First-principles data

* C₆H₁₂F₆O₈S₄Sr (space group #15): r2SCAN+rVV10 average Sr Bader charge 1.72 e, average H Bader charge 0.10 e, average C Bader charge 0.47 e, average O Bader charge -1.40 e, average S Bader charge 2.38 e, average F Bader charge -0.67 e
* Na₂VBr₄ (space group #65): r2SCAN+U+rVV10 average Na Bader charge 0.87 e, average V Bader charge 1.35 e, average Br Bader charge -0.77 e
* ZrVAs (space group #139): r2SCAN meta-GGA average Zr Bader charge 1.32 e, average V Bader charge 0.51 e, average As Bader charge -1.83 e
* EuV₂Al₂₀ (space group #227): r2SCAN meta-GGA average Eu Bader charge 1.06 e, average V Bader charge -0.36 e, average Al Bader charge -0.02 e
* YCo4Zn8 (space group I4/mmm): r2SCAN meta-GGA average Y Bader charge 1.71 e, average Co Bader charge -0.31 e, average Zn Bader charge -0.06 e
* strontium orthoborate (Sr₃(BO₃)₂) (space group #58): r2SCAN meta-GGA average Sr Bader charge 1.64 e, average B Bader charge 2.39 e, average O Bader charge -1.62 e
* Ca3Cd4ZnO8 (space group C2/m): r2SCAN meta-GGA average Ca Bader charge 1.54 e, average Cd Bader charge 1.21 e, average Zn Bader charge 1.28 e, average O Bader charge -1.34 e
* DyRh₅Si₃ (space group #176): r2SCAN meta-GGA average Dy Bader charge 1.72 e, average Rh Bader charge -0.77 e, average Si Bader charge 0.72 e
* ScPd₅Pt₆ (space group #71): r2SCAN meta-GGA average Sc Bader charge 1.70 e, average Pd Bader charge 0.04 e, average Pt Bader charge -0.32 e
* BaAu2SnBi (space group I-4m2): r2SCAN+rVV10 average Ba Bader charge 1.35 e, average Au Bader charge -0.84 e, average Sn Bader charge 0.22 e, average Bi Bader charge 0.11 e
* Ba2Pt4AgZn3 (space group P-4m2): r2SCAN meta-GGA average Ba Bader charge 1.32 e, average Pt Bader charge -0.94 e, average Ag Bader charge -0.03 e, average Zn Bader charge 0.38 e
* Li₆US₆ (space group #166): r2SCAN meta-GGA average Li Bader charge 0.89 e, average U Bader charge 2.24 e, average S Bader charge -1.26 e
* La₂Ru₂Ga₂B (space group #12): r2SCAN meta-GGA average La Bader charge 1.50 e, average Ru Bader charge -1.01 e, average Ga Bader charge -0.33 e, average B Bader charge -0.33 e
* IrSi3P3 (space group P21): r2SCAN meta-GGA average Ir Bader charge -0.97 e, average Si Bader charge 1.68 e, average P Bader charge -1.36 e
* Ca4Te3Br2 (space group C2/m): r2SCAN+rVV10 average Ca Bader charge 1.50 e, average Te Bader charge -1.45 e, average Br Bader charge -0.83 e
* ScHf₄Fe₅ (space group #123): r2SCAN meta-GGA average Sc Bader charge 1.43 e, average Hf Bader charge 1.32 e, average Fe Bader charge -1.34 e
* Ba2YOsO6 (space group Fm-3m): r2SCAN meta-GGA average Ba Bader charge 1.58 e, average Y Bader charge 2.19 e, average Os Bader charge 2.35 e, average O Bader charge -1.28 e
* CsNa2LaCl6 (space group R3): r2SCAN+rVV10 average Cs Bader charge 0.88 e, average Na Bader charge 0.88 e, average La Bader charge 2.12 e, average Cl Bader charge -0.79 e
* La2Sn3Bi3 (space group Pmmm): r2SCAN+rVV10 average La Bader charge 1.40 e, average Sn Bader charge -0.40 e, average Bi Bader charge -0.53 e
* K₄Tl₂S₅ (space group #2): r2SCAN+rVV10 average K Bader charge 0.82 e, average Tl Bader charge 0.87 e, average S Bader charge -1.01 e
* NH₄LuP₂O₇ (space group #14): r2SCAN meta-GGA average N Bader charge -1.17 e, average H Bader charge 0.50 e, average Lu Bader charge 2.33 e, average P Bader charge 3.89 e, average O Bader charge -1.57 e
* Pt5GaP (space group P4/mmm): r2SCAN meta-GGA average Pt Bader charge -0.27 e, average Ga Bader charge 1.03 e, average P Bader charge 0.32 e
* Eu2CuO4 (space group I4/mmm): r2SCAN+U average Eu Bader charge 2.05 e, average Cu Bader charge 1.06 e, average O Bader charge -1.29 e
* SrNi₂TeO₆ (space group #146): r2SCAN+U average Sr Bader charge 1.63 e, average Ni Bader charge 1.36 e, average Te Bader charge 3.37 e, average O Bader charge -1.28 e